Computed values

When the Ti-V-Co compound Ti3VCo2 (P4/mmm) is calculated with r²SCAN, the resistivity times mean free path along worst axis is 13.2 ×10⁻¹⁶ Ω m² and the spin polarisation of current is -14 %.

We ran r²SCAN on titanium tantalum vanadium boride (Ti2TaV2B6) (Cmmm) and found that its resistivity times mean free path along worst axis is 26.7 ×10⁻¹⁶ Ω m².

We ran r²SCAN on Cu2ZrGe (Cmcm) and found that its resistivity times mean free path along worst axis is 24.4 ×10⁻¹⁶ Ω m².

When lanthanum nickel silicide (La3Ni9Si2) (Immm) is calculated with r²SCAN, the resistivity times mean free path along worst axis is 39.2 ×10⁻¹⁶ Ω m².